DFT results

r²SCAN+rVV10 gives In2Se3 (I41/amd) a unit cell volume of 2171 Å³ and a number of formula units Z of 16.

MACE-MPA-0 (machine-learned potential) predicts that tetragonal Mg₄As₂O (I4/mmm, #139) has a cell volume V (Z = 2) of 234.4 Å³.

PET-MAD-S 1.6 (machine-learned potential) predicts that cubic Sr₂Si (Fm3̄m, #225) has a unit cell volume (Z = 4) of 439.7 Å³.

DFT-LDA gives V₂CSn MAX phase a unit-cell volume of 102.6 Å³ and a number of formula units Z of 2.

r²SCAN+rVV10 predicts that cubic Th₆MnCl₁₅ (Im3̄m, #229) has a unit cell volume of 1353 Å³, a number of atoms in the cell of 44 and a volume per atom of 30.74 Å³.

r2SCAN meta-GGA gives MgAu2HfO4 (Pbcn) a unit cell volume of 433.0 Å³ and a number of formula units Z of 4.

r2SCAN meta-GGA gives ScPOTeSe2 (P1) a conventional cell volume of 158.6 Å³ and a number of formula units Z of 1.

r2SCAN meta-GGA gives MgPd2Sn2 (Pmmn) a cell volume V of 196.8 Å³ and a number of atoms in the cell of 10.

GGA-PBEsol gives PtZn2Al (P4/mmm) a conventional cell volume of 56.28 Å³ and a number of formula units Z of 1.

r²SCAN+rVV10 gives rhombohedral VTe₂ (R3m, #160) a unit cell volume (hexagonal axes, 9 atoms) of 234.8 Å³.

r2SCAN meta-GGA gives orthorhombic Co₅Cr (Amm2, #38) a cell volume V (Z = 2) of 130.3 Å³.

BLYP+D3 gives orthorhombic MgCd₃S₂Te₂ (Pmm2, #25) a unit cell volume of 233.2 Å³, a number of formula units Z of 1 and a volume per atom of 29.15 Å³.

GGA-PBEsol gives rhombohedral AlGa₃O₆ (R3, #146) a unit-cell volume (hexagonal axes) of 282.3 Å³ and a number of formula units Z of 3.

optB88-vdW gives tetragonal ZrS (P4/nmm, #129) a unit cell volume of 72.65 Å³ and a number of atoms in the cell of 4.

GGA-PBEsol predicts that orthorhombic Ag₃Mo (Pmmm, #47) has a unit cell volume (4 atoms) of 64.99 Å³ and a volume per atom of 16.25 Å³.

GGA-PBEsol gives Gd3RbNa2S6 (C2/m) a unit cell volume (24 atoms) of 587.6 Å³.